Simulation summary

Formula  Space group  Theory  300 K current-weighted mean free path of conduction electrons [nm]  Current spin polarization (majority spin positive) [%]
BaMnCuAs2  I-4m2  GGA-PBEsol  7.0  23